First-principles data

We ran r2SCAN+rVV10 on trigonal SnW4S3Se7 (space group P3m1) (remark: without LO-TO splitting) and found that its highest zone-center phonon is 344 cm⁻¹.

When orthorhombic CaSnS3 (space group Pnma) is calculated with DFT (PBEsol) (remark: without LO-TO splitting), the highest zone-center phonon is 322 cm⁻¹.